{"formula": "cubic CaSiO3 perovskite", "sg": "Pm-3m", "xc": "HSE06", "volume of the unit cell (5 atoms) [Å³]": 45.40, "volume per atom [Å³]": 9.080}
{"formula": "orthorhombic Al3 Nb1 Ru3 Ti1", "sg": "Pmm2", "xc": "PET-MAD-S 1.6 (machine-learned potential)", "volume of the unit cell (Z = 1) [Å³]": 117.9, "volume per atom [Å³]": 14.74}
{"formula": "monoclinic Cr2 Cu5 Ga3", "sg": "C2/m", "xc": "r2SCAN", "volume of the unit cell (80 atoms) [Å³]": 1018}
{"formula": "orthorhombic Ag5 Pd6 Zn1", "sg": "Immm", "xc": "r2SCAN", "volume of the unit cell [Å³]": 379.2, "number of atoms in the cell": 24}
{"formula": "CdGeBi2", "sg": "I-42d", "xc": "PBEsol", "volume of the unit cell (Z = 4) [Å³]": 547.0}
{"formula": "cubic Ru1 Si2", "sg": "Fm3̄m", "xc": "r2SCAN", "volume of the unit cell (Z = 4) [Å³]": 178.8, "volume per atom [Å³]": 14.90}
{"formula": "ZnCdSe2", "sg": "R3m", "xc": "LDA", "volume of the unit cell (hexagonal axes) [Å³]": 299.8, "number of formula units Z": 3}
{"formula": "tetragonal ordered AlP₀.₅Sb₀.₅", "sg": "P4̄m2", "xc": "PET-MAD-S 1.6 (machine-learned potential)", "volume of the unit cell [Å³]": 98.89, "number of atoms in the cell": 4}
{"formula": "hexagonal Ru2 Sc1", "sg": "P6₃/mmc", "xc": "r2SCAN+rVV10", "volume of the unit cell [Å³]": 191.9, "number of atoms in the cell": 12}
{"formula": "Y2Ni2Ge3", "sg": "Cmcm", "xc": "r2SCAN", "volume of the unit cell (28 atoms) [Å³]": 488.9, "volume per atom [Å³]": 17.46}
{"formula": "tetragonal Mg1 Pd5 Sn1", "sg": "P4/mmm", "xc": "PBEsol", "volume of the unit cell (Z = 1) [Å³]": 115.9}
{"formula": "Na2SiSe3", "sg": "Cmc21", "xc": "SCAN", "remark": "doubtful: the cell isn't fully relaxed", "volume of the unit cell (24 atoms) [Å³]": 658.8}
{"formula": "Zn2Ga2S5", "sg": "P1", "xc": "r2SCAN", "volume of the unit cell [Å³]": 560.2, "number of formula units Z": 3, "volume per atom [Å³]": 20.75}
{"formula": "orthorhombic Co1 Fe1 Pt2", "sg": "Pmmm", "xc": "PBEsol", "volume of the unit cell (Z = 1) [Å³]": 52.77, "volume per atom [Å³]": 13.19}
{"formula": "hexagonal As2 Sb4 Te3", "sg": "P6̄m2", "xc": "r2SCAN+rVV10", "volume of the unit cell [Å³]": 287.0, "number of atoms in the cell": 9}
{"formula": "orthorhombic Mn1 Mo1 P1", "sg": "Pnma", "xc": "r2SCAN", "volume of the unit cell [Å³]": 152.5, "number of formula units Z": 4, "volume per atom [Å³]": 12.71}
{"formula": "LiRh2Si", "sg": "Immm", "xc": "PBEsol", "volume of the unit cell (Z = 2) [Å³]": 93.79, "volume per atom [Å³]": 11.72}
{"formula": "ZrSiO4", "sg": "F-43m", "xc": "PBE", "volume of the unit cell [Å³]": 570.4, "number of formula units Z": 4}
{"formula": "TiS", "sg": "P-6m2", "xc": "PBEsol", "volume of the unit cell [Å³]": 28.60, "number of formula units Z": 1, "volume per atom [Å³]": 14.30}
{"formula": "γ-MoC", "sg": "P6̄m2", "xc": "r2SCAN", "volume of the unit cell (Z = 1) [Å³]": 20.68}
{"formula": "monoclinic Si2 Te3", "sg": "C2/c", "xc": "r2SCAN", "volume of the unit cell [Å³]": 709.8, "number of formula units Z": 4}
{"formula": "rhombohedral Bi1 F6 Rb1", "sg": "R3̄", "xc": "HSE06", "volume of the unit cell (hexagonal axes, 24 atoms) [Å³]": 661.0, "volume per atom [Å³]": 27.54}
{"formula": "tetragonal Co1 Ge3 La1", "sg": "I4mm", "xc": "r2SCAN", "volume of the unit cell (Z = 2) [Å³]": 185.3}
{"formula": "LaYGa2O6", "sg": "P-3m1", "xc": "PBE", "volume of the unit cell [Å³]": 135.9, "number of atoms in the cell": 10, "volume per atom [Å³]": 13.59}
{"formula": "trigonal Hf2 S3 Se3 Zr1", "sg": "P3m1", "xc": "rVV10", "volume of the unit cell [Å³]": 219.1, "number of atoms in the cell": 9, "volume per atom [Å³]": 24.34}
{"formula": "tetragonal Mo1 Ta1 W1", "sg": "I4mm", "xc": "PET-OMAD-S (machine-learned potential)", "volume of the unit cell (Z = 2) [Å³]": 96.84}
{"formula": "chalcopyrite AgInSe₂", "xc": "r2SCAN", "volume of the unit cell [Å³]": 449.3, "number of atoms in the cell": 16}
{"formula": "orthorhombic Ru4 Ta1 Zr3", "sg": "Pmmm", "xc": "r2SCAN", "volume of the unit cell [Å³]": 135.0, "number of atoms in the cell": 8, "volume per atom [Å³]": 16.87}
{"formula": "orthorhombic Bi1 In1", "sg": "Pmmn", "xc": "PET-OMAD-S (machine-learned potential)", "volume of the unit cell (Z = 2) [Å³]": 115.7, "volume per atom [Å³]": 28.92}
{"formula": "cubic Au1 Pd6 Pt1", "sg": "Fm3̄m", "xc": "HSE06", "volume of the unit cell [Å³]": 487.0, "number of formula units Z": 4, "volume per atom [Å³]": 15.22}
{"formula": "tetragonal Ca1 Ge1 Na2 O4", "sg": "I4̄", "xc": "HSE06", "volume of the unit cell (Z = 2) [Å³]": 242.4, "volume per atom [Å³]": 15.15}
{"formula": "CdWN2", "sg": "P63/mmc", "xc": "r2SCAN", "volume of the unit cell [Å³]": 101.0, "number of formula units Z": 2}